Task: estimate the LDA result for NaBeP (P4/nmm) (remark: without LO-TO splitting).
Answer: top zone-centre optical mode 600 cm^-1

Task: estimate the r2SCAN+rVV10 result for orthorhombic Si<sub>2</sub>CN<sub>4</sub> (100) deposited on SiO<sub>2</sub> (100) [P4<sub>1</sub>2<sub>1</sub>2].
Answer: shortest interatomic distance across the interface 1.63 Å

Q: What does r2SCAN give for NaSrP (F-43m)?
A: The compression modulus is 35 GPa.

Q: What does r2SCAN give for SrCa<sub>2</sub>Pd<sub>6</sub>Pt<sub>3</sub> (R-3m)?
A: The electric field gradient V<sub>zz</sub> at Sr is 8.81 ×10²¹ V/m², the electric field gradient asymmetry η at the strontium nucleus is 0.00, the magnitude of C<sub>Q</sub>(Sr) is 65.0 MHz, the position of the highest-frequency peak in the strontium NQR spectrum is 10.8 MHz, the electric field gradient V<sub>zz</sub> at Ca is 0.59 ×10²¹ V/m² and the electric field gradient asymmetry η at the calcium nucleus is 0.00.